Simulation summary

## Cd4HgS3Te2 (R3m)
LDA results
unit cell volume (hexagonal axes): 837.0 Å³
number of atoms in the cell: 30

## MoPbSr2O6 (Fm-3m, No. 225)
PET-OMat-S (machine-learned potential) results
volume of the conventional unit cell: 639.0 Å³
number of atoms in the cell: 40
volume per atom: 15.97 Å³

## NbO2 (Pa-3, No. 205)
MACE-MPA-0 (machine-learned potential) results
unit cell volume (12 atoms): 134.9 Å³

## MnSr2TeO6 (Fm-3m, No. 225)
HSE06 results
remark: not the ground state
volume of the conventional unit cell: 520.7 Å³
number of formula units Z: 4

## MoCsCl3 (P-6m2, No. 187)
r²SCAN+rVV10 results
volume of the unit cell (10 atoms): 264.0 Å³
volume per atom: 26.40 Å³

## Cd2MgSTe2 (P3m1, No. 156)
MS-PBEl results
cell volume V (Z = 1): 187.9 Å³

## InSc2 (P63/mmc, No. 194)
r2SCAN results
volume of the conventional unit cell: 138.1 Å³
number of formula units Z: 2

## CaSr2O3 (P-3m1, No. 164)
r2SCAN results
unit cell volume: 96.68 Å³
number of atoms in the cell: 6

## GaInV10 (C2/m, No. 12)
PBEsol results
volume of the unit cell: 327.5 Å³
number of atoms in the cell: 24

## AlGaP2 (Pmm2, No. 25)
PET-OMat-S (machine-learned potential) results
conventional cell volume (12 atoms): 250.4 Å³

## MgAgP (Pnma)
MACE-MPA-0 (machine-learned potential) results
unit-cell volume (Z = 4): 212.8 Å³
volume per atom: 17.74 Å³

## Ru4Nb4CN3 (I4mm, No. 107)
PBEsol results
unit cell volume (24 atoms): 283.7 Å³

## PbSnSi8Ge8C2 (P1, No. 1)
PBE0 results
cell volume (Z = 1): 401.1 Å³

## RuNi3Ge2Si2 (Pm)
MACE-MPA-0 (machine-learned potential) results
conventional cell volume (8 atoms): 106.7 Å³

## KI2O5F (P21, No. 4)
r²SCAN+rVV10 results
cell volume V (Z = 2): 324.9 Å³

## Sr4BaO5 (Immm, No. 71)
PBEsol results
cell volume (20 atoms): 352.9 Å³
volume per atom: 17.65 Å³

## As5Te7I (Cm)
r²SCAN+D4 results
unit-cell volume (Z = 2): 801.1 Å³

## NbTaO4 (Pmmm, No. 47)
PBEsol results
conventional cell volume: 140.1 Å³
number of formula units Z: 2
volume per atom: 11.67 Å³

## Ga3Nb2Sc4N3 (C2/c, No. 15)
r2SCAN results
volume of the conventional unit cell (Z = 4): 724.3 Å³

## Nb4Ta3B5C3 (Imm2, No. 44)
PBE results
unit cell volume: 331.5 Å³
number of atoms in the cell: 30
volume per atom: 11.05 Å³

## Li7Na13As (P4/mmm, No. 123)
r2SCAN results
unit cell volume (Z = 1): 629.6 Å³
volume per atom: 29.98 Å³

## AlGaSbAs (Cmmm)
HSE06 results
cell volume: 437.6 Å³
number of atoms in the cell: 16

## V2Ba3O8 (R-3m, No. 166)
r²SCAN+U results
cell volume (hexagonal axes, 39 atoms): 620.1 Å³

## SrCd2N2 (P-3m1)
GAM results
unit cell volume: 89.97 Å³
number of formula units Z: 1
volume per atom: 17.99 Å³

## AuNbTa (P4/nmm, No. 129)
PBEsol results
volume of the unit cell (Z = 2): 104.0 Å³

## Pm3TlTe2 (C2/c, No. 15)
r²SCAN+rVV10 results
unit cell volume: 750.2 Å³
number of atoms in the cell: 24

## LuScO3 (R-3c, No. 167)
PBEsol results
cell volume V (hexagonal axes): 396.3 Å³
number of atoms in the cell: 30

## ZrTa2Sr3O9 (P-3m1, No. 164)
HSE06 results
volume of the conventional unit cell (Z = 1): 201.0 Å³

## FeMnF6 (P-3, No. 147)
r²SCAN+U results
cell volume (Z = 3): 360.0 Å³

## CrB4 (P42/mnm, No. 136)
r2SCAN results
cell volume V (10 atoms): 69.30 Å³
volume per atom: 6.930 Å³

## FeCo3 (Fm-3m)
PBE results
unit cell volume (Z = 4): 180.6 Å³

## Ba6Si2O (P21/c, No. 14)
r2SCAN results
volume of the unit cell: 677.9 Å³
number of formula units Z: 2